Simulation summary

Crystal, Space group, Theory, Result
BaCaHfTiO6, I-4, MACE-MPA-0 (machine-learned potential), cell volume V (20 atoms) 263.6 Å³
CdI2-type MgBr2, P-3m1, PBE+D3(BJ), cell volume V (3 atoms) 79.25 Å³
Ni₂SnTa₂, Cmmm, r²SCAN-L, cell volume V 155.8 Å³; number of formula units Z 2
Th5As4Se, Immm, r²SCAN, volume of the conventional unit cell 539.8 Å³; number of atoms in the cell 20
HfWTi2Si4, Pm, GGA-PBEsol, unit cell volume (8 atoms) 119.4 Å³
NiPdSi, F-43m, GGA-PBE, cell volume (12 atoms) 176.1 Å³
BaGePtSr, R3m, WC, conventional cell volume (hexagonal axes) 421.2 Å³; number of formula units Z 3
AlCo₄FeMnSi, P4/mmm, r²SCAN, cell volume (8 atoms) 88.80 Å³